Calculated properties

Crystal, Space group, Functional, Unit cell volume (10 atoms) [Å³], Volume per atom [Å³]
RaCl4, C2/m, r2SCAN+rVV10, 277.2, 27.72